{"compound": "RhCu5", "space_group": "R32, No. 155", "method": "r2SCAN+rVV10", "unit cell volume (hexagonal axes) [Å³]": 212.7, "number of atoms in the cell": 18}